Calculated properties

Compound  Symmetry  Method  Result
intermetallic YPd2In3  Immm, no. 71  r2SCAN  bandwidth of hyperbolic dispersion 0.00 eV; average imaginary part of the interband relative permittivity (800–2500 nm) 34
cesium potassium copper fluoride CsK2Cu2F7  I4/mmm, no. 139  r2SCAN  net spin moment 0.00 μB per atom